Computed values

[DFT (r2SCAN)] CeYCu2Si2 (P-3m1): color coordinate L* = 74, a* = 2, b* (CIELAB color) = 15, C* value in CIELAB color space = 15
[DFT (r2SCAN)] RuEuGe (P4/nmm, tetragonal): color coordinate L* = 71, a* = 4, b* (CIELAB color) = -1, C* value in CIELAB color space = 4
[DFT (r2SCAN)] Ga2Au2ZrMg (P-6m2, hexagonal): color coordinate L* = 73, a* = 6, b* (CIELAB color) = -3, C* value in CIELAB color space = 6
[DFT (r2SCAN)] AuBa (Fm-3m, cubic): color coordinate L* = 97, a* = -18, b* (CIELAB color) = 20, C* value in CIELAB color space = 27